Computed values

Formula; Symmetry; Method; Result
MnP4O12; Pbcn; r2SCAN+U; site moments (Mn) 2.57 μB
Mg2UMoO6; #146; r2SCAN+U; "site moments (U) 1.02 μB; site moments (Mo) 1.73 μB"
MnFe14Ga; #65; r²SCAN; "site moments (Mn) 3.17 μB; site moments (Ga) -0.14 μB"
Li2MnNpO6; P1; r2SCAN+U; "site moments (Mn) 3.29 μB; site moments (Np) 0.21 μB"
KNa2CrF6; #14; r2SCAN+U; site moments (Cr) 2.40 μB
BaNiNpSe3; #63; r2SCAN+rVV10; "site moments (Ni) -0.66 μB; site moments (Np) 3.49 μB"
HfTaV4; #216; r²SCAN; "site moments (Hf) 0.09 μB; site moments (V) 0.30 μB"
K2NpPuSe4; #10; r2SCAN+rVV10; "site moments (Np) 3.73 μB; site moments (Pu) 4.86 μB"
Ba2VI6; #14; r2SCAN+U+rVV10; site moments (V) 2.68 μB
MnCoRhSi; #216; r²SCAN; "site moments (Mn) 3.46 μB; site moments (Co) 1.36 μB; site moments (Rh) 0.35 μB; site moments (Si) -0.05 μB"
K4NaCd3F12; #229; r²SCAN; site moments (Cd) 0.09 μB
BaBeUS4; #11; r²SCAN; site moments (U) 1.92 μB
AcGaNpO6; P312; r²SCAN; "site moments (Np) 1.03 μB; site moments (O) -0.04 μB"
PbMgCrCl6; #9; r2SCAN+U+rVV10; site moments (Cr) 3.45 μB
Cs2MnO4; #9; r2SCAN+U; site moments (Mn) 0.82 μB
Mg2NbNi9; #123; r²SCAN; site moments (Nb) -0.06 μB
TlAm2Cl6; #162; r2SCAN+rVV10; site moments (Am) 6.15 μB
EuYbI4; P2/m; r2SCAN+rVV10; site moments (Eu) 6.93 μB
Fe3Ga2; #166; r²SCAN; site moments (Fe) 2.42 μB
YMnGe3; #194; r²SCAN; "site moments (Mn) 3.22 μB; site moments (Ge) -0.04 μB"
Zr2TiPdN; P4/mmm; r²SCAN; "site moments (Zr) 0.04 μB; site moments (Ti) 0.37 μB"
EuLu2Po4; #10; r2SCAN+rVV10; site moments (Eu) 6.91 μB
Co5Pt4; #139; r²SCAN; site moments (Pt) 0.34 μB
Rb4La3NpSe8; R-3m; r2SCAN+rVV10; site moments (Np) 3.74 μB